Computed values

| formula | space group | theory | computed onset above band gap [eV] | onset of direct absorption at 10 per μm [eV] | direct absorption at 589 nm [per μm] | efficiency of an ideal solar cell 0.5 μm thick by direct absorption [%] |
|---|---|---|---|---|---|---|
| monoclinic PtSiP | P2_1 | r2SCAN shifted to the HSE06 gap | 0.54 | 1.47 | 26 | 10.2 |